First-principles data

MnO₆Pb₂Zr in P4mm by PBE+U (remark: another spin order may be lower) -> magnetic moment 3.0 μB/formula unit
Ag₃GaSe₄Sr in I222 by r2SCAN -> magnetic moment 0.00 μB/formula unit
Ba₂Ge₃Mn₅O₁₈ in P6̄ by r2SCAN (remark: another spin order may be lower) -> magnetic moment 15.01 μB/formula unit
Bi₂S₃ in R3̄m by r2SCAN+D4 -> magnetic moment 0.00 μB/formula unit
CoMnO₆Si₂ in C2/c by r2SCAN -> magnetic moment 0.00 μB/formula unit
AlMnTi₂ in Fm3̄m by r2SCAN -> magnetic moment 0.03 μB/formula unit
HfScSn in P6₃/mmc by r2SCAN -> magnetic moment 0.65 μB/formula unit
NaMnCrI6 in R3 by r2SCAN -> magnetic moment 8.00 μB/formula unit
CuO₅Se in P2₁/c by r2SCAN -> magnetic moment 0.00 μB/formula unit
C₆CsMo₃O₆Ti₆ in P6̄2m by r2SCAN -> magnetic moment 0.00 μB/formula unit
Sr4AsS2 in Cmmm by r2SCAN+rVV10 -> magnetic moment 0.99 μB/formula unit
AuInZr₂ in Pmmm by r2SCAN -> magnetic moment 0.00 μB/formula unit
O₆RuSr₂Zr in P4/mmm by PBEsol (remark: not the ground state; doubtful: a missing or small moment may come from starting with too little spin, or none) -> magnetic moment 0.84 μB/formula unit
CdNb₂O₈Tl₄ in P1̄ by HSE06 -> magnetic moment 0.00 μB/formula unit
B₂Mg in Cmmm by r2SCAN -> magnetic moment 0.00 μB/formula unit
Al₁₃Cr₆Li₉O₃₀ in P1̄ by r2SCAN+U -> magnetic moment 0.00 μB/formula unit
Gd₂O₂Se₃ in Fmm2 by r2SCAN -> magnetic moment 0.00 μB/formula unit
Al₂GeNi₉ in P3̄m1 by PBE (remark: another spin order may be lower) -> magnetic moment 1.34 μB/formula unit
NbCo3 in P63mc by B3LYP -> magnetic moment 5.0 μB/formula unit
Cl₈K₆Mg in I4/mmm by r2SCAN -> magnetic moment 0.00 μB/formula unit
Fe5AlSi4 in P4/mmm by r2SCAN -> magnetic moment 0.00 μB/formula unit
Cs₂O₄W in Pnma by HSEsol -> magnetic moment 0.00 μB/formula unit
Cs₂Se₂ in Immm by r2SCAN+rVV10 -> magnetic moment 0.00 μB/formula unit
CsPRh in P4/nmm by vdW-DF3-opt2 -> magnetic moment 0.00 μB/formula unit
Mn2ScMoO6 in P1 by r2SCAN -> magnetic moment 0.00 μB/formula unit
rutile O₂Ru by RPBE -> magnetic moment 0.00 μB/formula unit
CoFeMn₂Ni₂ in P3m1 by LDA (remark: another spin order may be lower) -> magnetic moment 11.50 μB/formula unit
CuRuScTe in F4̄3m by r2SCAN+rVV10 -> magnetic moment 0.00 μB/formula unit
Ga₂Mn₃O₈ in C2/m by r2SCAN -> magnetic moment 0.00 μB/formula unit
O₄PSb in P2₁/m by HSE06 -> magnetic moment 0.00 μB/formula unit
Ba₂BiO₆Y in R3̄ by r2SCAN+rVV10 -> magnetic moment 0.00 μB/formula unit
Br₅ClCs₂Rh in I4mm by PBEsol (remark: another spin order may be lower) -> magnetic moment 0.97 μB/formula unit